Calculated properties

Task: estimate the HISS result for the Li-Al-Pt-Pd compound Li2AlPt3Pd6 (space group C2/m, no. 12).
Answer: cell volume (24 atoms) 344.7 Å³

Task: estimate the r2SCAN result for the Ra-Ac-Pt-Au compound RaAcPtAu3 (space group P3m1, no. 156).
Answer: cell volume (6 atoms) 166.6 Å³ and volume per atom 27.76 Å³

Q: What does r2SCAN give for W2NbGe2Si4 (space group Fmm2, no. 42)?
A: The cell volume (Z = 4) is 516.0 Å³.

Task: estimate the r2SCAN result for the sodium scandium molybdenum oxide NaScMo2O8 (space group P-3m1, no. 164).
Answer: cell volume 185.9 Å³ and number of atoms in the cell 12

Task: estimate the vdW-DF-cx result for Ba2BiTaO6 (space group R-3).
Answer: cell volume (hexagonal axes, Z = 3) 469.1 Å³

Q: What does r2SCAN give for the Sc-Ta-Os-Cu compound Sc3TaOs2Cu (space group I4mm, no. 107)?
A: The cell volume is 250.9 Å³, the number of formula units Z is 2 and the volume per atom is 17.92 Å³.

Q: What does r²SCAN+rVV10 give for CsGa3Se2O6F6 (space group P63mc, no. 186)?
A: The cell volume (36 atoms) is 520.2 Å³ and the volume per atom is 14.45 Å³.

Task: estimate the r2SCAN result for the calcium lead zirconium nitride Ca2PbZr3N4 (space group R-3m, no. 166).
Answer: cell volume (hexagonal axes, 30 atoms) 461.7 Å³

Q: What does r2SCAN give for tetragonal cadmium diphosphide?
A: The cell volume (Z = 8) is 560.9 Å³ and the volume per atom is 23.37 Å³.

Task: estimate the r2SCAN result for KClO2 (space group Cmcm).
Answer: cell volume 285.6 Å³, number of formula units Z 4 and volume per atom 17.85 Å³

Q: What does LAK give for Sn2Ge3Si3 (space group P3m1, no. 156)?
A: The cell volume is 204.9 Å³, the number of formula units Z is 1 and the volume per atom is 25.61 Å³.

Q: What does MACE-MPA-0 (machine-learned potential) give for the molybdenum iron boride MoFe3B4 (space group Pm, no. 6)?
A: The cell volume (Z = 1) is 68.19 Å³.

Q: What does PBE give for K2SO4 (space group Cmc21)?
A: The cell volume is 501.8 Å³, the number of atoms in the cell is 28 and the volume per atom is 17.92 Å³.

Q: What does WC give for the Sc-Cu-Hg compound Sc3Cu2Hg (space group P4/mmm, no. 123)?
A: The cell volume is 104.9 Å³ and the number of formula units Z is 1.

Q: What does PBEsol give for TiGeO4 (space group Imm2, no. 44)?
A: The cell volume is 191.9 Å³ and the number of formula units Z is 2.

Q: What does PBE give for SiPdGe (space group P4/nmm, no. 129)?
A: The cell volume (Z = 2) is 99.84 Å³ and the volume per atom is 16.64 Å³.

Q: What does r2SCAN give for MoCoGaC (space group P-3m1)?
A: The cell volume (Z = 2) is 93.72 Å³.

Task: estimate the PET-OMAD-S (machine-learned potential) result for ordered Ge0.25Si0.75 (space group P2/m, no. 10).
Answer: cell volume (8 atoms) 164.8 Å³

Task: estimate the EAM (force field) result for the Ta-Ni-Al compound Ta3Ni2Al4 (space group C222, no. 21).
Answer: cell volume (18 atoms) 287.1 Å³ and volume per atom 15.95 Å³

Task: estimate the r2SCAN result for the gold beryllium nitride AuBe2N (space group P3m1, no. 156).
Answer: cell volume (8 atoms) 80.64 Å³

Q: What does r2SCAN give for the cobalt rhodium copper boride Co2Rh2CuB2 (space group Cmmm, no. 65)?
A: The cell volume is 142.1 Å³, the number of formula units Z is 2 and the volume per atom is 10.15 Å³.

Task: estimate the r2SCAN result for the Ru-Cu-Ni-Al compound Ru2CuNiAl4 (space group P4mm, no. 99).
Answer: cell volume (Z = 1) 102.9 Å³

Task: estimate the PET-OMat-S (machine-learned potential) result for CrCo2Ge (space group Fm-3m).
Answer: cell volume (Z = 4) 189.7 Å³

Task: estimate the PBEsol result for the Ag-Pt-Ni-Sn compound Ag3Pt3NiSn (space group Amm2, no. 38).
Answer: cell volume 249.9 Å³, number of formula units Z 2 and volume per atom 15.62 Å³